When Hf2Ru5GeB2 (P4/mbm) is calculated with r²SCAN, the ε_2^inter(0.5 eV) is 36, the ε_2^inter(0.75 eV) is 27, the ε_2^inter(1 eV) is 17, the ε_2^inter(1.25 eV) is 11, the ε_2^inter(1.5 eV) is 13 and the ε_2^inter(2 eV) is 17.

We ran r²SCAN on Ba₃LaO₄ (I4/mmm) and found that its ε_2^inter(3 eV) is 0.08 and its ε_2^inter(5 eV) is 1.5.

We ran r²SCAN on Ca₄NiZn₃ (Pmm2) and found that its density of states at the Fermi energy is 0.67 per eV per atom.

When LiGaSi (F4̄3m) (at T = 300 K) is calculated with r²SCAN, the wavenumber below which vibrational modes carry 50% of the heat current is 75 1/cm and the wavenumber below which vibrational modes carry 90% of the heat current is 133 1/cm.